chalcopyrite silver indium selenide
functional: DFT (PBE)
unit cell volume (Z = 4): 463.0 Å³

TiFe in Pm-3m
functional: DFT (LDA)
unit cell volume: 24.04 Å³
number of atoms in the cell: 2

Mg2HgSe3 in Cc
functional: hybrid DFT (HSE06)
unit cell volume: 655.7 Å³
number of formula units Z: 4
volume per atom: 27.32 Å³

Tb3Fe2Cd in Fd-3m
functional: DFT (PBE)
unit cell volume (Z = 16): 2164 Å³

Cu4In5PbTi6 in #38
functional: DFT (PBEsol)
unit cell volume (Z = 2): 544.8 Å³

Br5ClCs2Zr in #8
functional: DFT (PBEsol)
unit cell volume (18 atoms): 612.2 Å³

IrPb4 in #125
functional: DFT (r2SCAN)
unit cell volume: 267.5 Å³
number of formula units Z: 2
volume per atom: 26.75 Å³

ordered Sn0.5Ge0.5Te in #8
functional: DFT (PBEsol)
unit cell volume: 226.9 Å³
number of atoms in the cell: 8
volume per atom: 28.36 Å³

BaNPd2Sb in #99
functional: DFT (PBEsol)
unit cell volume (Z = 1): 102.8 Å³

As2LaNi2Zn in #164
functional: r2SCAN+rVV10
unit cell volume (Z = 1): 100.0 Å³
volume per atom: 16.67 Å³

EuAg2Ga2 in I4/mmm
functional: BEEF-vdW
unit cell volume (10 atoms): 222.7 Å³
volume per atom: 22.27 Å³

Pt5RhZr2 in #55
functional: DFT (r2SCAN)
unit cell volume (Z = 2): 256.6 Å³
volume per atom: 16.04 Å³

Cs2MoO2F4 in Cmc21
functional: DFT (r2SCAN)
unit cell volume (Z = 4): 684.4 Å³
volume per atom: 19.01 Å³

HfTe2 in P63/mmc
functional: DFT (LDA)
unit cell volume (Z = 2): 169.1 Å³

Li2MgGeSe4 in P21
functional: r2SCAN+rVV10
unit cell volume (16 atoms): 385.8 Å³

Ni2PdSe2 in #139
functional: DFT (r2SCAN)
unit cell volume (40 atoms): 623.2 Å³

MnPd12Bi3 in P4/mmm
functional: DFT (r2SCAN)
unit cell volume (Z = 1): 266.2 Å³

vanadium phosphorus trisulfide in #12
functional: r2SCAN+rVV10
unit cell volume (Z = 4): 385.6 Å³

FeTeS in P2/m
functional: DFT (r2SCAN)
unit cell volume: 107.4 Å³
number of formula units Z: 2

MgHgS2 in R3m
functional: revPBE+D3(BJ)
unit cell volume (hexagonal axes): 283.8 Å³
number of formula units Z: 3
volume per atom: 23.65 Å³

Fe6In7GaO21 in P21/m
functional: r2SCAN+U
unit cell volume (Z = 2): 824.6 Å³

CaGaAsO in P63mc
functional: r2SCAN+D4
unit cell volume (8 atoms): 149.1 Å³

SnGeO3 in P21/c
functional: rVV10
unit cell volume (Z = 4): 347.3 Å³

Cs3Bi3S3Te2Se in Cm
functional: DFT (PBEsol)
unit cell volume (24 atoms): 800.7 Å³
volume per atom: 33.36 Å³

BiSb3Te6 in #8
functional: PET-OMat-S+D3(BJ) (machine-learned potential)
unit cell volume (Z = 2): 648.5 Å³
volume per atom: 32.42 Å³

MoPt2 in #139
functional: hybrid DFT (HSE06)
unit cell volume: 91.51 Å³
number of atoms in the cell: 6
volume per atom: 15.25 Å³

La2MgO4 in #139
functional: SevenNet-l3i5 (machine-learned potential)
unit cell volume (14 atoms): 193.4 Å³

GaIrMn4Rh2 in #119
functional: DFT (r2SCAN)
unit cell volume (Z = 2): 222.7 Å³

PbBi2Se4 in R-3m
functional: r2SCAN+rVV10
unit cell volume (hexagonal axes, 21 atoms): 608.8 Å³
volume per atom: 28.99 Å³

ZrSn2S6 in C2/m
functional: rev-vdW-DF2
unit cell volume (Z = 2): 416.0 Å³

zinc cobaltite in #227
functional: RPBE
unit cell volume (56 atoms): 557.8 Å³

B2N7P2Pa in #31
functional: DFT (r2SCAN)
unit cell volume (24 atoms): 219.8 Å³
volume per atom: 9.160 Å³